Task: estimate the PET-OMAD-S (machine-learned potential) result for Ta3Ge5 in P4/mmm.
Answer: unit cell volume 131.7 Å³, number of formula units Z 1 and volume per atom 16.46 Å³

Q: What does r2SCAN give for Ag2GeS2Te in Cmc21?
A: The unit cell volume is 604.5 Å³, the number of formula units Z is 4 and the volume per atom is 25.19 Å³.

Q: What does PET-MAD-S 1.6+D3(BJ) (machine-learned potential) give for PbSrBr4 in P4/nmm?
A: The unit cell volume (Z = 2) is 385.2 Å³ and the volume per atom is 32.10 Å³.

Task: estimate the r2SCAN+U result for W2AlNiO8 in P1.
Answer: unit cell volume (Z = 2) 247.9 Å³ and volume per atom 10.33 Å³

Task: estimate the BEEF-vdW result for GaAlN2 in P3m1.
Answer: unit cell volume 45.04 Å³ and number of formula units Z 1

Task: estimate the r2SCAN result for Pb3Th in Pm-3m.
Answer: unit cell volume (Z = 1) 117.3 Å³ and volume per atom 29.32 Å³

Q: What does PET-OMat-S (machine-learned potential) give for MoWO6 in P-1?
A: The unit cell volume is 224.5 Å³ and the number of atoms in the cell is 16.

Task: estimate the PBEsol result for CdMgCs2P2 in P-4m2.
Answer: unit cell volume 170.0 Å³, number of formula units Z 1 and volume per atom 28.34 Å³

Q: What does PBEsol give for FeMnSSe in R3m?
A: The unit cell volume (hexagonal axes, Z = 3) is 172.5 Å³.

Task: estimate the r2SCAN result for AuSrRbTe in P4/mmm.
Answer: unit cell volume 157.2 Å³ and number of formula units Z 1

Q: What does r2SCAN give for Ga2S3 (gallium sesquisulfide) in Pbcn?
A: The unit cell volume is 354.8 Å³ and the number of atoms in the cell is 20.

Q: What does PBEsol give for NiSnF6 in R-3?
A: The unit cell volume (hexagonal axes) is 313.0 Å³ and the number of formula units Z is 3.